Calculated properties

Q: What does r²SCAN give for FeMoSb (space group F-43m, No. 216)?
A: The energy above hull is 229 meV/atom, the cohesive energy is 4.05 eV/atom, the states at Fermi level is 0.77 per eV per atom, the unenhanced Sommerfeld coefficient is 5.43 mJ/(mol K²), the density is 9.05 g/cm³ and the formation energy with spin-orbit coupling is 0.232 eV/atom.

Q: What does r2SCAN+rVV10 give for PtPdK<sub>2</sub>Br<sub>6</sub> (space group Fm-3m, No. 225)?
A: The energy above hull is 71 meV/atom, the cohesive energy is 3.10 eV/atom, the states at Fermi level is 0.21 per eV per atom, the unenhanced Sommerfeld coefficient is 4.9 mJ/(mol K²), the density is 5.16 g/cm³ and the formation energy with spin-orbit coupling is -0.962 eV/atom.

Q: What does r2SCAN+rVV10 give for InPbAg<sub>2</sub>Br<sub>8</sub> (space group P2/m, No. 10)?
A: The energy above hull is 54 meV/atom, the cohesive energy is 2.69 eV/atom, the states at Fermi level is 0.44 per eV per atom, the unenhanced Sommerfeld coefficient is 12.4 mJ/(mol K²), the density is 5.39 g/cm³ and the formation energy with spin-orbit coupling is -0.675 eV/atom.

Q: What does r²SCAN give for La2Zn2Ga (space group C2/m)?
A: The energy above hull is 34 meV/atom, the cohesive energy is 3.21 eV/atom, the states at Fermi level is 0.56 per eV per atom, the unenhanced Sommerfeld coefficient is 6.60 mJ/(mol K²) and the density is 6.49 g/cm³.

Task: estimate the r²SCAN result for Sn<sub>2</sub>Au<sub>3</sub>Ca<sub>3</sub> (space group Cmcm, No. 63).
Answer: energy above hull 91 meV/atom, cohesive energy 3.61 eV/atom, states at Fermi level 0.55 per eV per atom, unenhanced Sommerfeld coefficient 10.32 mJ/(mol K²), density 7.93 g/cm³ and formation energy with spin-orbit coupling -0.742 eV/atom

Task: estimate the r2SCAN+U result for V<sub>3</sub>CrZn<sub>2</sub>O<sub>8</sub> (space group R-3, No. 148).
Answer: isochoric heat capacity (50 K) 22 J/(mol K), isochoric heat capacity (100 K) 84 J/(mol K), isochoric heat capacity (200 K) 196 J/(mol K), isochoric heat capacity (298 K) 259 J/(mol K), isochoric heat capacity (600 K) 322 J/(mol K) and isochoric heat capacity (1000 K) 339 J/(mol K)

Q: What does PBEsol+DMFT give for AlNiAgMg (space group F-43m, No. 216)?
A: The electronic heat capacity coefficient γ is 3.824 mJ/(mol K²).

Task: estimate the r²SCAN result for VMo2Ge (space group P42/mmc).
Answer: energy above hull 25 meV/atom, cohesive energy 5.22 eV/atom, states at Fermi level 0.49 per eV per atom, unenhanced Sommerfeld coefficient 4.60 mJ/(mol K²) and density 9.04 g/cm³

Q: What does PBEsol+DMFT give for Ni<sub>7</sub>Zr (space group P-6m2, No. 187) (on the lattice of NbNi7)?
A: The electronic heat capacity coefficient γ is 55.240 mJ/(mol K²).

Q: What does r²SCAN give for YMg3Ag2 (space group P63/mmc)?
A: The energy above hull is 22 meV/atom, the cohesive energy is 2.70 eV/atom, the states at Fermi level is 0.64 per eV per atom, the unenhanced Sommerfeld coefficient is 9.06 mJ/(mol K²) and the density is 4.85 g/cm³.

Task: estimate the r²SCAN result for NiPS (space group Pmn2<sub>1</sub>, No. 31).
Answer: energy above hull 31 meV/atom, cohesive energy 4.09 eV/atom, states at Fermi level 0.49 per eV per atom, unenhanced Sommerfeld coefficient 3.48 mJ/(mol K²) and density 4.63 g/cm³

Q: What does r2SCAN+rVV10 give for Al<sub>2</sub>SeS<sub>2</sub> (space group C2/m, No. 12)?
A: The vibrational entropy (50 K) is 12.0 J/(mol K), the vibrational entropy (100 K) is 38.5 J/(mol K), the vibrational entropy (200 K) is 90.5 J/(mol K), the vibrational entropy (298 K) is 131.0 J/(mol K), the vibrational entropy (600 K) is 211.5 J/(mol K) and the vibrational entropy (1000 K) is 273.5 J/(mol K).

Q: What does r²SCAN give for alpha-Y<sub>2</sub>NCl<sub>3</sub>?
A: The isochoric heat capacity (50 K) is 37.8 J/(mol K), the isochoric heat capacity (100 K) is 82.8 J/(mol K), the isochoric heat capacity (200 K) is 119.4 J/(mol K), the isochoric heat capacity (298 K) is 133.2 J/(mol K), the isochoric heat capacity (600 K) is 145.2 J/(mol K) and the isochoric heat capacity (1000 K) is 148.2 J/(mol K).

Q: What does r²SCAN give for Ir<sub>3</sub>NiLa<sub>6</sub> (space group P2<sub>1</sub>/m, No. 11)?
A: The energy above hull is 41 meV/atom, the cohesive energy is 5.56 eV/atom, the states at Fermi level is 0.66 per eV per atom, the unenhanced Sommerfeld coefficient is 15.6 mJ/(mol K²), the density is 8.42 g/cm³ and the formation energy with spin-orbit coupling is -0.574 eV/atom.

Task: estimate the r²SCAN result for ZrMg<sub>15</sub> (space group P-6m2, No. 187).
Answer: energy above hull 21 meV/atom, cohesive energy 1.94 eV/atom, states at Fermi level 0.42 per eV per atom, unenhanced Sommerfeld coefficient 16.0 mJ/(mol K²) and density 2.10 g/cm³

Task: estimate the r²SCAN result for Ag<sub>4</sub>MgLa<sub>3</sub> (space group P4/mmm, No. 123).
Answer: energy above hull 59 meV/atom, cohesive energy 3.34 eV/atom, states at Fermi level 0.91 per eV per atom, unenhanced Sommerfeld coefficient 17.20 mJ/(mol K²) and density 7.09 g/cm³

Q: What does r2SCAN, harmonic give for Pd<sub>11</sub>AgGdCa<sub>3</sub>O<sub>16</sub> (space group Cm, No. 8)?
A: The ratio of the lowest phonon gap's upper edge to its lower (1 if there is no gap) by r2SCAN is 1.08, the zero-point energy by r2SCAN is 57.9 meV per atom and the vibrational entropy at 298 K by r2SCAN is 704 J/(mol K).

Task: estimate the PBEsol+DMFT result for CuIr<sub>2</sub>Nb (space group I4/mmm, No. 139).
Answer: electronic heat capacity coefficient γ 5.444 mJ/(mol K²)

Q: What does PBEsol+DMFT give for Ni<sub>5</sub>Li (space group Cmmm, No. 65)?
A: The electronic heat capacity coefficient γ is 86.34 mJ/(mol K²).

Q: What does r²SCAN give for CrRu2Ir (space group Pnma)?
A: The energy above hull is 99 meV/atom, the cohesive energy is 5.83 eV/atom, the states at Fermi level is 0.73 per eV per atom, the unenhanced Sommerfeld coefficient is 6.92 mJ/(mol K²), the density is 13.77 g/cm³ and the formation energy with spin-orbit coupling is -0.029 eV/atom.

Task: estimate the r2SCAN+rVV10 result for amorphous Ge44Te50Se6 (remark: a learned potential made the glass).
Answer: vibrational entropy at 300 K 5.46 k_B per atom and zero-point energy 21.2 meV/atom

Q: What does PBEsol+DMFT give for MnHf<sub>4</sub> (space group Ibam, No. 72) (-1% biaxial strain in the (001) plane)?
A: The electronic heat capacity coefficient γ is 18.085 mJ/(mol K²).

Task: estimate the r2SCAN+U result for BaMn2AmO5 (space group P4/mmm).
Answer: energy above hull 0.0 meV/atom, states at Fermi level 0.14 per eV per atom, unenhanced Sommerfeld coefficient 2.88 mJ/(mol K²), density 7.83 g/cm³ and formation energy with spin-orbit coupling -2.698 eV/atom

Task: estimate the harmonic phonons (r2SCAN+rVV10, with PBEsol+U's Born charges) result for AlMnCl<sub>6</sub> (space group P1, No. 1).
Answer: ratio of the lowest phonon gap's upper edge to its lower (1 if there is no gap) by r2SCAN 1.08, zero-point energy by r2SCAN 38.8 meV per atom, vibrational entropy at 298 K by r2SCAN 237.6 J/(mol K) and harmonic heat capacity at 298 K by r2SCAN 180.8 J/(mol K)

Task: estimate the r2SCAN+rVV10 result for GaBi3 (space group Pm-3m).
Answer: energy above hull 224 meV/atom, cohesive energy 2.44 eV/atom, states at Fermi level 0.44 per eV per atom, unenhanced Sommerfeld coefficient 4.12 mJ/(mol K²), density 10.11 g/cm³ and formation energy with spin-orbit coupling 0.234 eV/atom

Q: What does PBEsol+DMFT give for Ir<sub>4</sub>Mn<sub>5</sub> (space group I4/mmm, No. 139) (at 12 GPa) (remark: not the ground state)?
A: The electronic heat capacity coefficient γ is 55.026 mJ/(mol K²).

Q: What does r2SCAN+U give for cerium mercury indium chloride (CeHg2In3Cl6) (space group No. 12)?
A: The energy above hull is 71 meV/atom, the states at Fermi level is 0.006 per eV per atom, the unenhanced Sommerfeld coefficient is 0.18 mJ/(mol K²) and the density is 4.59 g/cm³.

Task: estimate the PBEsol+DMFT result for Zn<sub>4</sub>NbTi (space group F-43m, No. 216) (-3% biaxial strain in the (001) plane).
Answer: electronic heat capacity coefficient γ 19.332 mJ/(mol K²)

Task: estimate the r2SCAN+rVV10 result for Pa<sub>3</sub>LiK<sub>4</sub>Te<sub>8</sub> (space group R-3m, No. 166).
Answer: energy above hull 24 meV/atom, cohesive energy 4.07 eV/atom, states at Fermi level 0.45 per eV per atom, unenhanced Sommerfeld coefficient 17.0 mJ/(mol K²), density 5.51 g/cm³ and formation energy with spin-orbit coupling -1.191 eV/atom

Q: What does r2SCAN+U give for radium nickel tantalum oxide (Ra2NiTaO6) (space group No. 225)?
A: The energy above hull is 90 meV/atom, the states at Fermi level is 0.37 per eV per atom, the unenhanced Sommerfeld coefficient is 8.7 mJ/(mol K²), the density is 9.44 g/cm³ and the formation energy with spin-orbit coupling is -2.644 eV/atom.

Task: estimate the r²SCAN result for ZnIr<sub>3</sub>Mg<sub>4</sub> (space group I4/mmm, No. 139).
Answer: energy above hull 70 meV/atom, cohesive energy 4.04 eV/atom, states at Fermi level 0.25 per eV per atom, unenhanced Sommerfeld coefficient 4.72 mJ/(mol K²), density 10.18 g/cm³ and formation energy with spin-orbit coupling -0.311 eV/atom

Q: What does r2SCAN+U give for NiPbF<sub>6</sub> (space group R-3, No. 148)?
A: The isochoric heat capacity (50 K) is 37.6 J/(mol K), the isochoric heat capacity (100 K) is 88.0 J/(mol K), the isochoric heat capacity (200 K) is 145.6 J/(mol K), the isochoric heat capacity (298 K) is 170.4 J/(mol K), the isochoric heat capacity (600 K) is 191.2 J/(mol K) and the isochoric heat capacity (1000 K) is 196.8 J/(mol K).